DFT results

1. non-crystalline Sc₄₀O₆₀, electrons trapped by the film itself, mean over sites: DFT (r2SCAN) (remark: the same calculation in HSE06 failed its lab check; a learned potential made the glass) acceptor ionization energy (0/-) 4.07 eV, (-/2-) defect level above the top of the valence band 4.38 eV, (0/2-) defect level above the top of the valence band 4.22 eV
2. rhombohedral Ca3 F2 Nb4 O12 (space group R3̄m): hybrid DFT (HSE06) calculated Eg (direct) 4.52 eV, calculated band gap including spin-orbit coupling 4.19 eV
3. MgZn2F6 (space group P-31m), electrons: r2SCAN + SOC Seebeck coefficient S at T = 600 K and doping concentration 1e+18 cm⁻³ -495 μV K⁻¹, Seebeck coefficient S at T = 600 K and doping concentration 1e+19 cm⁻³ -300 μV K⁻¹, Seebeck coefficient S at T = 600 K and doping concentration 1e+20 cm⁻³ -125 μV K⁻¹
4. monoclinic Ba7 Bi4 O1 (space group C2/m): hybrid DFT (HSE06) ion-clamped dielectric constant 7.44, optical refractive index 2.73, birefringence Δn 0.095, sub-gap reflectivity R 0.215, electronic polarizability 85.4 Å³ per formula unit
5. rhombohedral S2 Sb2 Te1 (space group R3̄m), hole transport: r2SCAN + SOC (remark: The undoped crystal's own electrons and holes change the coefficient by 10 μV/K or more up to 10¹⁸ per cm³ at 600 K and up to 10¹⁹ at 900 K, and the second set's often at heavier doping and lower temperature too. Those values, of which some even have their sign reversed, hang on the gap, and on giving electrons and holes the same relaxation time. r2SCAN usually makes a gap too narrow. HSE06 gives these bands a gap of 1.08 eV) max. power factor/τ (T = 300 K) 31 ×10¹⁰ W/(m K² s), max. power factor/τ (T = 600 K) 71 ×10¹⁰ W/(m K² s), max. power factor/τ (T = 900 K) 100 ×10¹⁰ W/(m K² s)
6. L12 ZrRh₃, (111) face: DFT (r2SCAN) work function φ 4.44 eV
7. hexagonal Al2 Hf6 Pt1 (space group P6̄2m), -1% biaxial strain in the (11-20) plane: hybrid DFT (HSE06) calculated energy band gap 0.00 eV
8. P63/mmc MoSe2(0001) on P-3c1 Mg4Nb2O9(0001): r2SCAN+rVV10 with HSE06 band edges valence band step from Mg₄Nb₂O₉ to MoSe₂ 0.86 eV, conduction band step from Mg₄Nb₂O₉ to MoSe₂ -2.98 eV
9. Rb2KGdI6 (space group C2): r2SCAN+rVV10 cell volume per atom 48.6 Å³ per atom
10. Sc2S3 (space group P-3m1), sheet, 3 layers: DFT (LDA) CBM effective mass 0.84 m_0
11. orthorhombic Ca1 Ga2 Zn1 (space group Cmcm): DFT (r2SCAN) shear elastic modulus 29.7 GPa, Young's modulus E 76.2 GPa, ν 0.28, D_calc 5.28 g/cm³, bulk modulus −V(∂P/∂V) 58.4 GPa, AU 2.0
12. rhombohedral ordered MgHf₀.₅Zr₀.₅O₃ (space group R3): DFT (r2SCAN) cell volume per atom 11.5 Å³ per atom
13. orthorhombic La1 Pt2 Zn5 (space group Immm): DFT (r2SCAN) cell volume per atom 18.0 Å³ per atom
14. Zn2MoO4(TeO3) (space group P21), Te vacancy: r2SCAN with HSE06 band edges (remark: further charges may be stable) ZPL for capture of a valence-band hole (initial charge state -2) 2.64 eV, Franck–Condon shift for hole capture at charge -2 1.10 eV, average phonon energy for hole capture in charge state -2 39 meV, lower limit of the Huang-Rhys parameter for hole capture at q = -2 28.3, classical barrier ΔEb for non-radiative hole capture in the -2 charge state 0.55 eV, free-to-bound emission peak (radiative hole capture, initial q = -2) 1.55 eV
15. Nb6SbTe (space group Pm-3): DFT (r2SCAN) Te 5s orbital occupancy per atom 1.5, normalized first moment of the occupied Te 5s projected density of states about EF -13.62 eV, Te 5p orbital occupancy per atom 3.9, normalized first moment of the occupied Te 5p projected density of states about EF -5.83 eV
16. TiGe₂ (010)/Al₄C₃ (0001) interface: r2SCAN+rVV10 (remark: this method failed a lab check: work of separation) W_sep 0.731 J/m²